Computed values

formula; space group; method; result
Ba₂CdBi₂; Cmc2₁; r²SCAN+rVV10; "cell volume V 786.8 Å³; number of formula units Z 4"
W₃P₂N; P6̄2c; r2SCAN meta-GGA; cell volume V (Z = 2) 158.4 Å³
Ca₂Pt₂Zn; Immm; r2SCAN meta-GGA; "cell volume V 208.7 Å³; number of atoms in the cell 10"
GaS; Pnnm; DFT (PBEsol); "cell volume V 175.8 Å³; number of atoms in the cell 8; volume per atom 21.98 Å³"
CaMgSe₂; R3m; DFT (PBEsol); "cell volume V (hexagonal axes) 273.2 Å³; number of atoms in the cell 12"
Ti₆Sn₂N; P3̄m1; r2SCAN meta-GGA; cell volume V (Z = 1) 145.4 Å³
Pb₃Te₄; C2/m; HSE06 hybrid DFT; cell volume V (Z = 2) 510.8 Å³
MgNiIr; Imma; r2SCAN meta-GGA; "cell volume V 173.4 Å³; number of formula units Z 4; volume per atom 14.45 Å³"